[HSE06] inverse spinel Ga₂MgO₄ (Imma, no. 74): formation enthalpy = -2.2 eV/atom
[r²SCAN+rVV10] R32 Ni3Se2(10-11) on Fm-3m Co2MnAl(110): ideal work of separation (W_sep) = 2.34 J m-2, shortest film–substrate distance = 2.32 Å, junction contact potential = -0.19 eV
[r²SCAN with HSE06 band edges] 6H-ZnS (P63mc), interstitial H, in the growth that favours it most: midgap formation energy = 2.06 eV
[WC] tetragonal CuAl₂Mo (P4/mmm, no. 123): formation enthalpy = -0.1 eV/atom
[PBEsol] Ti2AlSi3 (Amm2): magnetic moment = 0.0 μ_B/atom
[PBEsol] tetragonal NiCoTa (I4mm, no. 107): volume = 13 Å^3/atom
[r2SCAN] monoclinic Ta₂LaO₅N (P2₁, no. 4): electron effective mass at 2° from the normal to the ab plane = 0.60 m0, effective electron mass in the b direction = 1.6 m0, electron effective mass in a direction tilted 2 degrees from the a axis = 5.7 m0
[r²SCAN+U shifted to the HSE06 gap] Cs2KMn3F12 (C2/c): principal refractive index at 589 nm (axis close to the bc-plane normal) = 1.55, refractive index along the b axis at 589 nm = 1.56, refractive index at 589 nm at 10° to the c axis = 1.59